First-principles data

r2SCAN run on Y₆SbP₄ (Cmcm, #63) finished: formation energy per atom = -1.7 eV atom⁻¹
r2SCAN run on Zr-Co-Ni compound Zr₅Co₄Ni (P4/mmm, #123) finished: net spin moment = 0.0 μ_B/atom
WC run on Y-Zn-Ga compound Y₉ZnGa₂ (Cmmm, #65) (remark: doubtful: it includes the strain energy of another functional's geometry) finished: formation energy per atom = -0.3 eV atom⁻¹
r²SCAN+rVV10 run on ErBiCl₆ (erbium bismuth chloride) (C2, #5) finished: average Er Bader charge = 2.12 e, average Bi Bader charge = 1.76 e, average Cl Bader charge = -0.65 e